Calculations on C1 Mn1 N2 (R$\bar{3}$m, no. 166) with r2SCAN yield a volume of the unit cell (hexagonal axes, Z = 3) of 136.6 Å³.
Calculations on ordered Pd$_3$Al$_{0.5}$In$_{0.5}$ (Fm$\bar{3}$m, no. 225) with r²SCAN+D3(BJ) yield a volume of the conventional unit cell (32 atoms) of 480.3 Å³.
Calculations on GaAlSb$_2$ (gallium aluminum antimonide) (P3m1, no. 156) with PET-OMat-S (machine-learned potential) yield a conventional cell volume of 120.6 Å³ and a number of formula units Z of 1.
With rev-vdW-DF2, we obtain for 2H-NbS$_2$ a unit cell volume (Z = 2) of 117.2 Å³.
Calculations on TlCu$_7$O$_4$ (thallium copper oxide) (P2/m, no. 10) with PBE yield a cell volume (12 atoms) of 181.1 Å³.
With r2SCAN, we obtain for NiCoTa2H3 (Cm, #8) a volume of the unit cell (14 atoms) of 130.5 Å³.
Calculations on O4 Si1 Zr1 (Cmmm, no. 65) with LDA+U yield a cell volume (Z = 2) of 120.5 Å³ and a volume per atom of 10.05 Å³.
With r2SCAN, we obtain for Ruddlesden-Popper Sr$_3$Mo$_2$O$_7$ a unit-cell volume (Z = 2) of 323.5 Å³ and a volume per atom of 13.48 Å³.
Calculations on C2 Cu1 Ge1 Mo4 (P$\bar{6}$m2, no. 187) with PBEsol yield a volume of the unit cell (8 atoms) of 102.4 Å³.
Calculations on CoFe (P-6m2) with SevenNet-l3i5 (machine-learned potential) yield a unit cell volume of 22.07 Å³ and a number of formula units Z of 1.
Calculations on W (Im-3m) with SCAN yield a unit-cell volume of 31.24 Å³, a number of atoms in the cell of 2 and a volume per atom of 15.62 Å³.
With r2SCAN, we obtain for Ag7Au2 (C2/m) a unit cell volume of 311.9 Å³ and a number of atoms in the cell of 18.
Calculations on Sm$_2$HfMn$_{16}$ intermetallic (R3m, no. 160) with PBE yield a cell volume V (hexagonal axes) of 796.9 Å³ and a number of formula units Z of 3.
With PET-OMAD-S (machine-learned potential), we obtain for VN (vanadium nitride) (I4$_1$md, no. 109) a unit cell volume (Z = 4) of 66.60 Å³ and a volume per atom of 8.325 Å³.
Calculations on P2 S8 Zn3 (P$\bar{4}$n2, no. 118) with AM05 yield a volume of the unit cell (26 atoms) of 552.5 Å³.
With PBEsol, we obtain for C3 Si1 (P31m, no. 157) a unit cell volume (12 atoms) of 95.71 Å³.